tetragonal TaVSi2AsP (space group P4mm) | SevenNet-0 (machine-learned potential) | E_mix (ref. TaVSi2As2 and TaVSi2P2, both P4mm) 44.10 meV atom⁻¹